Computed values

formula; space group; functional; result; expt.
CdZnSe2; P3m1; r2SCAN+rVV10 and r2SCAN; "strongest Raman line 151 cm-1; strongest Raman line percent of area 64; strongest Raman line efficiency 180 ×10⁻⁹ per cm per sr; total Raman efficiency 280 ×10⁻⁹ per cm per sr; mean electronic permittivity 6.40"; -
RhSbTe; No. 198; r2SCAN; "strongest Raman line 176 cm-1; strongest Raman line percent of area 52; strongest Raman line efficiency 30000 ×10⁻⁹ per cm per sr; total Raman efficiency 58000 ×10⁻⁹ per cm per sr; mean electronic permittivity 23.16"; -
Hg3S2F2; No. 199; r2SCAN; "strongest Raman line 312 cm-1; strongest Raman line percent of area 39; strongest Raman line efficiency 1900 ×10⁻⁹ per cm per sr; total Raman efficiency 4900 ×10⁻⁹ per cm per sr; mean electronic permittivity 5.25"; -
ordered Sn0.5Ge0.5Se; No. 26; r2SCAN+rVV10 and r2SCAN; "strongest Raman line 143 cm-1; strongest Raman line percent of area 19; strongest Raman line efficiency 21000 ×10⁻⁹ per cm per sr; total Raman efficiency 110000 ×10⁻⁹ per cm per sr; mean electronic permittivity 14.21"; -
monoclinic Cu2SiS3; -; r2SCAN; "strongest Raman line 351 cm-1; strongest Raman line percent of area 22; strongest Raman line efficiency 2900 ×10⁻⁹ per cm per sr; total Raman efficiency 13000 ×10⁻⁹ per cm per sr; mean electronic permittivity 7.89"; -
Mg3MoO6; No. 148; r2SCAN; "strongest Raman line 829 cm-1; strongest Raman line percent of area 39; strongest Raman line efficiency 620 ×10⁻⁹ per cm per sr; total Raman efficiency 1600 ×10⁻⁹ per cm per sr; mean electronic permittivity 4.29"; -
BaSiB2Se6; No. 1; r2SCAN; "strongest Raman line 226 cm-1; strongest Raman line percent of area 16; strongest Raman line efficiency 600 ×10⁻⁹ per cm per sr; total Raman efficiency 3700 ×10⁻⁹ per cm per sr; mean electronic permittivity 6.35"; -
rhombohedral Ca3SiO5; R3m; r2SCAN; "strongest Raman line 885 cm-1; strongest Raman line percent of area 15; strongest Raman line efficiency 11 ×10⁻⁹ per cm per sr; total Raman efficiency 73 ×10⁻⁹ per cm per sr; mean electronic permittivity 3.09"; -
β-Al2TiO5; Cmcm; r2SCAN; "strongest Raman line 884 cm-1; strongest Raman line percent of area 28; strongest Raman line efficiency 230 ×10⁻⁹ per cm per sr; total Raman efficiency 800 ×10⁻⁹ per cm per sr; mean electronic permittivity 3.85"; -
Sr3C3Te; No. 187; r2SCAN; "strongest Raman line 150 cm-1; strongest Raman line percent of area 51; strongest Raman line efficiency 650 ×10⁻⁹ per cm per sr; total Raman efficiency 1300 ×10⁻⁹ per cm per sr; mean electronic permittivity 5.40"; -
indium sulfide; No. 8; r2SCAN+rVV10 and r2SCAN; "strongest Raman line 148 cm-1; strongest Raman line percent of area 35; strongest Raman line efficiency 3600 ×10⁻⁹ per cm per sr; total Raman efficiency 10000 ×10⁻⁹ per cm per sr; mean electronic permittivity 6.85"; In2S3 (β, I41/amd): electronic permittivity = 6.5 (300 K, n-type)
ordered ZnSiSb0.5As1.5; No. 5; r2SCAN; "strongest Raman line 199 cm-1; strongest Raman line percent of area 21; strongest Raman line efficiency 2400 ×10⁻⁹ per cm per sr; total Raman efficiency 12000 ×10⁻⁹ per cm per sr; mean electronic permittivity 12.06"; -
Mg2AsPO7; No. 8; r2SCAN; "strongest Raman line 851 cm-1; strongest Raman line percent of area 27; strongest Raman line efficiency 55 ×10⁻⁹ per cm per sr; total Raman efficiency 200 ×10⁻⁹ per cm per sr; mean electronic permittivity 2.80"; -
ZnGe(SO4)3; No. 161; r2SCAN; "strongest Raman line 657 cm-1; strongest Raman line percent of area 16; strongest Raman line efficiency 46 ×10⁻⁹ per cm per sr; total Raman efficiency 280 ×10⁻⁹ per cm per sr; mean electronic permittivity 2.67"; -
CeCu2In; Fm-3m; r2SCAN; strongest Raman line 94 cm-1; -
Ca4AsPO; I4mm; r2SCAN; "strongest Raman line 134 cm-1; strongest Raman line percent of area 47; strongest Raman line efficiency 200 ×10⁻⁹ per cm per sr; total Raman efficiency 430 ×10⁻⁹ per cm per sr; mean electronic permittivity 6.70"; -